Calculated properties

CdIrLi2 intermetallic in I4/mmm was studied in PBEsol, where its volume of the conventional unit cell equals 116.2 Å³ and its number of atoms in the cell equals 8.
ZrP2O7 in Pnnm was studied in SevenNet-0 (machine-learned potential), where its unit cell volume equals 322.2 Å³, its number of formula units Z equals 2 and its volume per atom equals 16.11 Å³.
Within PBE, potassium aluminum silicide (KAlSi) in P4/nmm is found to have a unit cell volume of 152.8 Å³, a number of formula units Z of 2 and a volume per atom of 25.47 Å³.
Within PBEsol, HfSiC2 in P6_3mc is found to have a volume of the unit cell of 103.8 Å³, a number of atoms in the cell of 8 and a volume per atom of 12.97 Å³.
Within r2SCAN, CaIr2In5 intermetallic in Immm is found to have a cell volume V (16 atoms) of 362.2 Å³.
Within r²SCAN+rVV10, C2H2O4·2H2O in P21/c is found to have a unit cell volume of 229.0 Å³ and a number of atoms in the cell of 28.
lutetium zirconium oxide (Lu4Zr3O12) in P-1 was studied in r²SCAN+rVV10, where its unit cell volume (19 atoms) equals 241.3 Å³ and its volume per atom equals 12.70 Å³.
Within r2SCAN, smithsonite (ZnCO3) in R-3c is found to have a unit cell volume (hexagonal axes, Z = 6) of 280.5 Å³.
Within MACE-MPA-0 (machine-learned potential), Hf4RhZn intermetallic in P4/mmm is found to have a unit-cell volume (Z = 1) of 115.3 Å³ and a volume per atom of 19.22 Å³.
Mg7Se3Te4 in R3m was studied in r2SCAN, where its volume of the unit cell (hexagonal axes) equals 1278 Å³, its number of formula units Z equals 3 and its volume per atom equals 30.43 Å³.
Within r²SCAN+U, magnesium molybdenum oxide (MgMo3O6) in C2 is found to have a cell volume of 456.4 Å³ and a number of atoms in the cell of 40.
Within r²SCAN+rVV10, C34H18O20Sr5 in P-1 is found to have a conventional cell volume of 843.1 Å³ and a number of formula units Z of 1.